Task: estimate the DFT (r2SCAN) result for gehlenite Ca2Al2SiO7.
Answer: high-frequency dielectric constant ε∞ 2.85, ionic permittivity 5.94, refr. index 1.69, birefringence Δn 0.023, reflectance in the transparent region below the gap 0.066 and electronic polarizability 13.5 Å³ per formula unit
When it is measured, the refractive index is 1.669 (gehlenite, at 589 nm) and the size of the birefringence is 0.011 (gehlenite).